Calculated properties

When Cs6RbKAg4P4 (Cm) is calculated with PET-OMAD-S (machine-learned potential), the volume of the conventional unit cell is 1027 Å³ and the number of atoms in the cell is 32.